BaCa2Au2 (Cmc21) / BLYP / electronic density of states near the Fermi level (within about 0.4 eV) 0.689 states/eV per atom
trigonal Ba3Sc2HfO9 (P-3m1), ε_biax = +1% in the (0001) plane, all other strains zero / DFT (PBEsol) / electronic density of states near the Fermi level (within about 0.4 eV) 0.805 states/eV per atom / strain energy per atom 2.442 meV atom⁻¹ / average in-plane stress (σxx + σyy)/2 (tensile > 0) 3.029 GPa
rhombohedral Y2Cu3Al (R-3m) / DFT (r2SCAN) / electronic density of states near the Fermi level (within about 0.4 eV) 0.549 states/eV per atom
cubic CuIn4AlO8 (F-43m), neutral In vacancy defect, 28-atom host supercell / DFT (r2SCAN) / electronic density of states near the Fermi level (within about 0.4 eV) 0.145 states/eV per atom / spin polarization around the Fermi energy -91.54 % / total magnetization of the cell 3 μB / largest on-site spin moment 0.856 μB
tetragonal Cr2FeCoAl8 (I4/mmm) / HISS (remark: not the ground state) / electronic density of states near the Fermi level (within about 0.4 eV) 0.208 states/eV per atom / spin polarization around the Fermi energy -68.56 % / largest on-site spin moment 2.529 μB
cubic Ni2As (Fm-3m) / hybrid DFT (HSE06) / electronic density of states near the Fermi level (within about 0.4 eV) 0.618 states/eV per atom
orthorhombic Mn4CN (Fdd2) / DFT (PBEsol) / electronic density of states near the Fermi level (within about 0.4 eV) 0.983 states/eV per atom / spin polarization around the Fermi energy 22.21 % / VRH shear modulus G 116.7 GPa / polycrystalline Young's modulus (Hill) 297.2 GPa / ω_max(Γ) of the simulation cell 722.9 cm-1 / largest on-site spin moment 1.663 μB
orthorhombic TiNb2MoS8 (Imm2) / rev-vdW-DF2 / electronic density of states near the Fermi level (within about 0.4 eV) 0.653 states/eV per atom
trigonal Nb2W2S5Se3 (P3m1), at p = 3 GPa / TASK / electronic density of states near the Fermi level (within about 0.4 eV) 0.402 states/eV per atom
trigonal ZrSi5CGe5 (P3m1) / rev-vdW-DF2 / electronic density of states near the Fermi level (within about 0.4 eV) 0.456 states/eV per atom
rhombohedral Y3Co7Ni2 (R-3m) / rev-vdW-DF2 / electronic density of states near the Fermi level (within about 0.4 eV) 1.270 states/eV per atom / spin polarization around the Fermi energy -43.47 % / largest on-site spin moment 1.109 μB
Ru4Cu3NiP4 (P-43m), on the lattice of Ru4NiPd3P4 / DFT (r2SCAN) (remark: doubtful) / electronic density of states near the Fermi level (within about 0.4 eV) 0.431 states/eV per atom
tetragonal La2Pd4Zn3In (P-4m2), neutral native La interstitial, 30-atom host supercell / r2SCAN+SOC / electronic density of states near the Fermi level (within about 0.4 eV) 0.544 states/eV per atom
orthorhombic Mo3VO8 (Pmm2) / DFT (PBEsol) / electronic density of states near the Fermi level (within about 0.4 eV) 0.569 states/eV per atom / spin polarization around the Fermi energy -7.47 % / largest on-site spin moment 1.022 μB
rhombohedral Nb6Mn7 (R-3m) / AM05 / electronic density of states near the Fermi level (within about 0.4 eV) 1.351 states/eV per atom
cubic HfRh2Zn (Fm-3m), neutral H interstitial defect, 32-atom host supercell / GAM / electronic density of states near the Fermi level (within about 0.4 eV) 0.341 states/eV per atom
tetragonal LaPt3Sn (P4mm), neutral Pt vacancy defect (10-fold site), 30-atom host supercell / DFT (r2SCAN) / electronic density of states near the Fermi level (within about 0.4 eV) 0.427 states/eV per atom
monoclinic Nb5CrN6 (C2/m) / vdW-DF2 (remark: not the ground state) / electronic density of states near the Fermi level (within about 0.4 eV) 0.500 states/eV per atom / spin polarization around the Fermi energy 10.17 % / largest on-site spin moment 2.356 μB
tetragonal Mg2Cu2BiSb (P-4m2) / BEEF-vdW / electronic density of states near the Fermi level (within about 0.4 eV) 0.191 states/eV per atom
monoclinic TaMo3Se8 (Pm), substitutional Bi impurity at the Mo site (site 3 of 3), 1 out of 6 / DFT (r2SCAN) / electronic density of states near the Fermi level (within about 0.4 eV) 0.360 states/eV per atom
GdCo3B2 (P6/mmm) / hybrid DFT (HSE06) / electronic density of states near the Fermi level (within about 0.4 eV) 0.169 states/eV per atom / spin polarization around the Fermi energy 10.13 % / largest on-site spin moment 7.024 μB
monoclinic TiV3Co4Si4 (Pm) / WC / electronic density of states near the Fermi level (within about 0.4 eV) 0.774 states/eV per atom
Sc9Ni2Pd (Immm) / optB88-vdW / electronic density of states near the Fermi level (within about 0.4 eV) 1.061 states/eV per atom
rhombohedral Al4Ti3C6 (R-3m) / hybrid DFT (HSE06) / electronic density of states near the Fermi level (within about 0.4 eV) 0.108 states/eV per atom / VRH shear modulus G 143.1 GPa / polycrystalline Young's modulus (Hill) 351.3 GPa / elastic stiffness coefficient c11 427.7 GPa / elastic stiffness coefficient c12 153.4 GPa / elastic stiffness coefficient c13 89.81 GPa
orthorhombic NbVC2 (Pmmn), 2/2 superlattice / rMS-RPBEl / electronic density of states near the Fermi level (within about 0.4 eV) 0.473 states/eV per atom
Zr3RuRh2 (P-3m1), Ti substituting for Zr (next to 5 Rh and 3 Ru), 1 in 18 / DFT (PBEsol) / electronic density of states near the Fermi level (within about 0.4 eV) 0.875 states/eV per atom
hexagonal Mg3Sr3As4P2 (P-62m) / DFT (PBEsol) (remark: doubtful) / electronic density of states near the Fermi level (within about 0.4 eV) 0.242 states/eV per atom
rhombohedral TiNb3Co7Cu (R3m) / DFT-LDA / electronic density of states near the Fermi level (within about 0.4 eV) 1.409 states/eV per atom
orthorhombic V5Pd (Cmmm) / hybrid DFT (HSE06) / electronic density of states near the Fermi level (within about 0.4 eV) 0.675 states/eV per atom
orthorhombic NbSi (Cmmm) / rSCAN / electronic density of states near the Fermi level (within about 0.4 eV) 0.491 states/eV per atom
tetragonal VAgGa (P4/nmm), substitutional Ti impurity at the vanadium site, 1 out of 8 / DFT (PBEsol) / electronic density of states near the Fermi level (within about 0.4 eV) 0.511 states/eV per atom
tetragonal Ti8Fe2ZnCd (I4/mmm), ε_[001] = -0.75%, uniaxial / vdW-DF-cx / electronic density of states near the Fermi level (within about 0.4 eV) 0.832 states/eV per atom